Computed values

C2/m Lu2Si2O7(110) on Fd-3m Si(111) by r²SCAN+rVV10 → minimum atom–atom distance between film and substrate 1.79 Å
Cu (110) deposited on CuInSe2 (110) by r²SCAN+rVV10 → minimum atom–atom distance between film and substrate 2.31 Å, interface dipole -0.19 eV
TiSi (210) deposited on PbSe (100) by r²SCAN+rVV10 → minimum atom–atom distance between film and substrate 2.40 Å
Zr (10-11) deposited on InGaSb2 (100) [zincblende (110)] by r²SCAN+rVV10 → minimum atom–atom distance between film and substrate 2.70 Å, interface dipole -0.53 eV
Au2O3 (110) deposited on Ge (110), coincidence cell 2 by r²SCAN+rVV10 → minimum atom–atom distance between film and substrate 1.78 Å
Cu2CdGeTe4 (110) deposited on Cu2O (110) by r²SCAN+rVV10 → minimum atom–atom distance between film and substrate 1.94 Å
YB12 (110) deposited on ZnPdF6 (01-12) by r²SCAN+rVV10 → minimum atom–atom distance between film and substrate 1.35 Å, interface dipole -4.61 eV
C2/m Nb2Se(001) on Ibam Ba2ZnSb2(010) by r²SCAN+rVV10 → minimum atom–atom distance between film and substrate 3.13 Å, interface dipole 0.902 eV
Fd-3m PrMg2(111) on R-3 MgPSe3(0001) by r²SCAN+rVV10 → minimum atom–atom distance between film and substrate 2.47 Å, interface dipole -1.41 eV
Ta5Si3 (101) deposited on LiNbO2 (0001) by r²SCAN+rVV10 → minimum atom–atom distance between film and substrate 2.06 Å, interface dipole 3.02 eV
Fm-3m Na2Se(110) on Fd-3m Si(111), fit 2 by r²SCAN+rVV10 → minimum atom–atom distance between film and substrate 2.42 Å
ZnGa2O4 (100) deposited on AgGaS2 (101) by r²SCAN+rVV10 → minimum atom–atom distance between film and substrate 1.83 Å
Tc (10-10) deposited on Sr2In2O5 (100) by r²SCAN+rVV10 → minimum atom–atom distance between film and substrate 1.94 Å, interface dipole -0.17 eV
NbAs2 (20-1) deposited on HfGeO4 (001) by r²SCAN+rVV10 → minimum atom–atom distance between film and substrate 1.99 Å, interface dipole 0.534 eV
Pt (110) deposited on BaSiN2 (010) by r²SCAN+rVV10 → minimum atom–atom distance between film and substrate 3.25 Å, interface dipole 3.57 eV
Au (100) deposited on FeSe2 (101) by r²SCAN+rVV10 → minimum atom–atom distance between film and substrate 2.50 Å, interface dipole 0.418 eV
Mg (0001) deposited on LiO (0001) by r²SCAN+rVV10 → minimum atom–atom distance between film and substrate 1.89 Å, interface dipole 1.59 eV
R-3m Bi2Te2S(0001) on Fd-3m Si(111), fit 3 by r²SCAN+rVV10 → minimum atom–atom distance between film and substrate 2.60 Å
Nb3Sn (100) deposited on SiO2 (001) (P4_12_12) by r²SCAN+rVV10 → minimum atom–atom distance between film and substrate 1.98 Å
LaRu2 (111) deposited on HfS2 (0001) by r²SCAN+rVV10 → minimum atom–atom distance between film and substrate 2.39 Å, interface dipole -2.31 eV
ScPd3 (111) deposited on BaPdS2 (110) by r²SCAN+rVV10 → minimum atom–atom distance between film and substrate 2.30 Å, interface dipole 1.66 eV
Au (110) deposited on BeTe (110) by r²SCAN+rVV10 → minimum atom–atom distance between film and substrate 2.29 Å, interface dipole 0.394 eV
Ta2C (0001) deposited on Ba2CaWO6 (101) by r²SCAN+rVV10 → minimum atom–atom distance between film and substrate 2.11 Å, interface dipole 4.91 eV
P41212 SiO2(100) on P42/nmc HfO2(100), fit 2 by r²SCAN+rVV10 → minimum atom–atom distance between film and substrate 1.62 Å